crystal; space group; theory; remark; barrier to splitting gaseous H2 in r2SCAN [eV]; transition-state energy for splitting H2 in r2SCAN [eV]; energy of H2's fragments side by side in r2SCAN [eV]
InGaSnTe(010) surface; Cc; r²SCAN; on (010), next to In and Sn; 0.82; 0.82; -0.08
KC5(001) surface; Pmmm; r²SCAN; on the second side of (001), next to C and K; 0.68; 0.68; 0.23